Simulation summary

With r2SCAN, we obtain for Na2MgH4 (space group Cmce) a unit cell volume of 339.6 Å³, a number of formula units Z of 4 and a volume per atom of 12.13 Å³.
With PET-OMat-S (machine-learned potential), we obtain for Ru4PtNi (space group P3m1) a unit cell volume (Z = 1) of 82.14 Å³.
With r2SCAN, we obtain for Be5TiN4 (space group P63/mmc) a unit cell volume of 573.6 Å³, a number of atoms in the cell of 80 and a volume per atom of 7.170 Å³.
With LDA, we obtain for Ba2PtHgN (space group P4/mmm) a unit cell volume (Z = 1) of 123.4 Å³ and a volume per atom of 24.67 Å³.
With TPSS, we obtain for 3C-silver a unit cell volume (4 atoms) of 68.38 Å³ and a volume per atom of 17.10 Å³.
With SevenNet-l3i5 (machine-learned potential), we obtain for Sc2InGaO6 (space group R3) a unit cell volume (hexagonal axes, 30 atoms) of 354.4 Å³.
With PBEsol, we obtain for As2AlNP2 (space group P3m1) a unit cell volume (6 atoms) of 117.1 Å³.
Calculations on Fe4ZnGa3 (space group R-3m) with PET-OMat-S (machine-learned potential) yield a unit cell volume (hexagonal axes, Z = 3) of 287.9 Å³.